{"compound": "tetragonal WMo6Cr", "space_group": "P4/mmm", "method": "r²SCAN", "remark": "metallic, and in good metals electrons carry most of the heat", "Pugh's ductility index (B/G)": 1.99, "vl [km s⁻¹]": 6.18, "shear wave velocity [km s⁻¹]": 3.39, "mean sound velocity vm [km s⁻¹]": 3.78, "Debye temperature θD [K]": 454, "glass limit of κ_lat [W m-1 K-1]": 1.2}
{"compound": "Sr3MgZn2", "space_group": "P4/mmm", "method": "r²SCAN", "remark": "metallic, and in good metals electrons carry most of the heat", "Pugh's ductility index (B/G)": 1.52, "vl [km s⁻¹]": 3.57, "shear wave velocity [km s⁻¹]": 2.12, "mean sound velocity vm [km s⁻¹]": 2.34, "Debye temperature θD [K]": 221, "glass limit of κ_lat [W m-1 K-1]": 0.43}
{"compound": "Tm5(BO3)2F9", "space_group": "C2/c", "method": "r²SCAN", "remark": "4f levels left out", "computed bandgap [eV]": 6.94}
{"compound": "triclinic C12H8N2O9P2VZn2", "space_group": "P-1", "method": "r²SCAN+rVV10", "electron effective mass at 13° from the b axis [mₑ]": 3.0, "me* at 22° from the (100) plane normal [mₑ]": 8.8}
{"compound": "oP10-chromium tetraboride", "method": "r²SCAN", "resistivity × MFP, worst axis [×10⁻¹⁶ Ω m²]": 114}
{"compound": "PbRuCl6", "space_group": "C2/m", "method": "r²SCAN+rVV10", "m* of holes at 2° from the normal to (001) [mₑ]": 7.9, "effective hole mass parallel to b [mₑ]": 16}
{"compound": "tetragonal ZrCo2Sb2", "space_group": "I4/mmm", "method": "r²SCAN", "lowest optical-branch frequency at the BZ center (negative for an imaginary mode) [cm⁻¹]": 73.99}
{"compound": "tetragonal iron(II) tantalate", "space_group": "P42/mnm", "method": "r²SCAN+U", "mean linear CTE at 300 K [10⁻⁶/K]": 5.0, "average linear thermal expansion coefficient between 300 and 1000 K [10⁻⁶/K]": 6.1, "fully quasi-harmonic thermal expansion coefficient at 300 K [10⁻⁶/K]": 5.2, "thermodynamic Gruneisen parameter (300 K)": 1.12, "(∂P/∂T)_V at 300 K [MPa/K]": 3.0, "zero-point volume expansion [% of volume]": 0.53}
{"compound": "film of tetragonal Nb3B2(100) on cubic CsBr(110)", "method": "r²SCAN+rVV10", "shortest interfacial contact distance [Å]": 2.76, "interfacial dipole [eV]": 2.13}
{"compound": "tetragonal Cu2CdO4", "space_group": "I41/a", "method": "r²SCAN", "remark": "without LO-TO splitting", "highest phonon wavenumber at q = 0 (without LO–TO splitting) [cm⁻¹]": 696}
{"compound": "monoclinic CsVCl6(010) slab", "space_group": "C2/m", "system": "6.9 Å film", "method": "r²SCAN", "surface IP [eV]": 7.38}
{"compound": "cubic Na(110)/rhombohedral GeTe(11-20)", "method": "r²SCAN+rVV10 with HSE06 band edges", "remark": "this method failed a lab check: a barrier's change between two metals on one substrate", "φBn [eV]": 0.262}